Simulation summary

Q: What does DFT (r2SCAN) give for InAl2As3 in Imm2 (-1.2% biaxial strain in the (001) plane)?
A: The maximum distance from As to its first-shell neighbors is 2.634 Å and the lattice strain Δd/d0 of the (001) planes is 1.182 %.